Simulation summary

| compound | symmetry | system | method | remark | result |
|---|---|---|---|---|---|
| rock-salt NiO(100)/orthorhombic LiC(112) interface | - | - | r²SCAN+rVV10 | - | work of separation 1.02 J/m²; shortest distance across 1.96 Å; interface dipole 0.0784 eV |
| Ca2ZnO3 | Cmc2_1, #36 | La(Ca), at the chemical potential limit most favorable to the defect | r²SCAN with HSE06 band edges | - | formation energy with Fermi level at valence band top (charge +1) -2.19 eV; formation energy with Fermi level at valence band top (charge 0) 1.81 eV |
| CrN | Cmcm | - | DFT-r2SCAN | - | nearest neighbours (Cr–N) 2.06 Å |
| Rb2WBr2Cl4 | I4/mmm, #139 | - | DFT-HSE06 | - | sizes of the largest moments within atomic spheres (W) 1.21 μB |
| Ba3Al4O9 | P-1 | K on Ba's site, site 2i at 0.3 0.22 0.46 | r²SCAN with HSE06 band edges | further charges may be stable | transition level above valence band (0/-1) 1.66 eV; transition level below conduction band (0/-1) 3.76 eV |
| TiAgCu4 | F-43m, #216 | - | DFT (LDA) | - | density of states within about 0.4 eV of the Fermi level 0.621 states/eV per atom |
| CuMg(SeO4)2 | P2_1/c, #14 | - | r²SCAN and HSE06 | - | static permittivity 6.6 |
| BaSrIn2N2 | Imma, #74 | - | DFT-r2SCAN | - | lowest optical phonon at the zone centre (negative if imaginary) 55.80 cm⁻¹ |
| LaTaN2O | P3_221, #154 | - | HLE17 | - | hole mass (harmonic mean over directions) 1.277 m_e; median energy of the optical transitions 4.201 eV |
| Tl2Hg2PdCl8 | C2/m, #12 | p-type conduction | HSE06 + spin-orbit coupling | - | Seebeck coefficient at 900 K (doping 1e+18 per cm³) 708 μV/K; Seebeck coefficient at 900 K (doping 1e+19 per cm³) 510 μV/K; Seebeck coefficient at 900 K (doping 1e+20 per cm³) 311 μV/K; Seebeck coefficient at 900 K (doping 1e+21 per cm³) 119 μV/K |
| BaFe2Se4 | I4/m, #87 | - | DFT-r2SCAN | - | electrons per atom (filled shells, Ba 5p) 6.0; band centre from the valence band top (filled shells, Ba 5p) -13.35 eV; electrons per atom (filled shells, Fe 3d) 6.3; band centre from the valence band top (filled shells, Fe 3d) -3.52 eV; electrons per atom (filled shells, Se 4p) 4.8; band centre from the valence band top (filled shells, Se 4p) -2.47 eV |
| LaZrZn2 | P4/mmm, #123 | - | DFT-r2SCAN | - | colour CIELAB (L*) 78; colour CIELAB (a*) 1; colour CIELAB (b*) -7; colour CIELAB (C*) 7 |